r2SCAN+rVV10 predicts that BP (P-6m2) has a unit cell volume of 65.41 Å³, a number of formula units Z of 2 and a volume per atom of 16.35 Å³.